hexagonal La2O3 [P-3m1], Ge on La's site next to Y on La's site; HSE06 (remark: the host may rearrange around Ge_La–Y_La(-3)); total magnetization for charge state q = -3: 0 μB
ferroelectric orthorhombic hafnium oxide, Si–Si complex (Si_Hf–Si_Hf); HSE06; total magnetization for charge state q = +1: 1 μB; total magnetization for charge state q = 0: 0 μB; total magnetization for charge state q = -2: 0 μB
cubic yttrium oxide, Si–vacancy complex (Si_Y–V_Y); HSE06 (remark: the host may rearrange around Si_Y–v_Y(-4); Si_Y–v_Y(-4) may not be converged); total magnetization for charge state q = -4: 0 μB
GaAs (gallium arsenide), S–S complex (S_As–S_As); HSE06 (remark: the host may rearrange around S_As–S_As(0)); total magnetization for charge state q = 0: 0 μB
tetragonal rutile tin dioxide, Zn–H complex (Zn_Sn–H_i); HSE06; total magnetization for charge state q = 0: 1 μB; total magnetization for charge state q = -1: 0 μB
GaN (gallium nitride), Be–Mg complex (Be_Ga–Mg_Ga); HSE06 (remark: the host may rearrange around Be_Ga–Mg_Ga(+1)); total magnetization for charge state q = +1: 1 μB
zinc blende Si0.5Ge0.5, P–Sb complex (P_Si–Sb_Si), ordered mixed crystal; HSE06; total magnetization for charge state q = +2: 0 μB; total magnetization for charge state q = +1: 1 μB
4H-silicon carbide [P6_3mc], Cl–N complex (Cl_C–N_C); HSE06; total magnetization for charge state q = +3: 1 μB; total magnetization for charge state q = +2: 0 μB; total magnetization for charge state q = +1: 1 μB; total magnetization for charge state q = 0: 0 μB; total magnetization for charge state q = -1: 1 μB
theta-alumina [C2/m], Mg–H complex (Mg_Al–H_i); HSE06; total magnetization for charge state q = +1: 1 μB; total magnetization for charge state q = 0: 0 μB; total magnetization for charge state q = -2: 0 μB